We ran r²SCAN on SrCa4O5 in C2/m and found that its gap slope with pressure is -3.9 meV/GPa, its calculated gap slope with log volume is 0.43 eV, its calculated least direct gap slope with log volume is 0.80 eV and its hydrostatic bulk modulus is 110 GPa.